{"formula": "K2HfO2(O2)", "sg": "C2/c", "xc": "r2SCAN", "mass per unit volume [g/cm3]": 4.62, "formation energy with respect to competing phases [meV atom⁻¹]": 38, "E_coh per atom [eV atom⁻¹]": 5.13}
{"formula": "TiRh7", "sg": "Fm-3m", "case": "+3% biaxial strain in the (001) plane, other dimensions held", "xc": "HSE06", "calculated band-gap energy [eV]": 0.0}
{"formula": "Ba2MgZn3Al4", "sg": "P-4m2", "case": "neutral Ba vacancy, 30-atom cell", "xc": "HISS", "D(E) averaged from about 0.4 eV below to about 0.4 eV above EF [states/eV per atom]": 0.436}
{"formula": "Al₃InP₃Sb", "sg": "Pmm2", "case": "ε_[001] = +1%, uniaxial", "xc": "PBEsol", "volume per atom [Å3/atom]": 24}
{"formula": "Ca2ZnP2", "sg": "Cmc21", "xc": "r2SCAN", "r2SCAN band gap before spin-orbit correction [eV]": 1.30}
{"formula": "Ir(111) on Mo2N(101) (anti-anatase structure)", "xc": "r2SCAN+rVV10", "remark": "this method failed its lab check", "separation work [J/m^2]": 4.01, "interfacial work of adhesion (bounded above by 2γ of the metal) [J/m^2]": 4.01, "equilibrium contact angle [degrees]": 68}
{"formula": "In₂Li₂P₂Sr", "sg": "R3̄m", "xc": "MACE-MPA-0 (machine-learned potential)", "remark": "without LO-TO splitting", "maximum zone-center phonon frequency (no LO-TO splitting) [cm⁻¹]": 398}
{"formula": "O₄Tl₃V", "sg": "Imm2", "xc": "HSE06", "calculated minimum direct band gap [eV]": 3.441}
{"formula": "AgF₆SrZn", "sg": "C2/c", "xc": "r2SCAN", "electron effective mass along the b axis [m₀]": 45}
{"formula": "H₂MnO₈S₂", "sg": "P2₁/c", "xc": "r2SCAN+U", "average manganese spin moment with its induced spin polarisation included [Bohr magnetons]": 5}
{"formula": "Br₆CsNaSn₂", "sg": "R3", "xc": "HSE06", "calculated band-gap energy [eV]": 2.3}
{"formula": "Ba2CuP2", "sg": "C2/m", "case": "(100) surface", "xc": "r2SCAN+rVV10", "surface formation energy [J/m^2]": 0.6}